## AgPO3 (P4122)
GGA-PBE results
net moment per formula unit: 0.00 μB

## VTaSbTe6 (No. 3)
r2SCAN+rVV10 results
remark: the magnetic order is undecided
total magnetic moment: 1.52 μB/formula unit

## SnCuNd3S7 (No. 173)
GGA-PBEsol results
remark: 4f moments left out
net moment: 0.00 μB per formula unit

## rocksalt BiSc (No. 225)
r2SCAN+rVV10 results
net magnetic moment: 0.00 μB/formula unit